DFT results

According to r²SCAN, TlMn$_2$SbTe (P4/nmm) has a volume of the conventional unit cell (Z = 2) of 294.4 Å³ and a volume per atom of 29.44 Å³.
According to r²SCAN, Ag$_2$PdY (I4/mmm) has a volume of the conventional unit cell of 150.8 Å³, a number of atoms in the cell of 8 and a volume per atom of 18.85 Å³.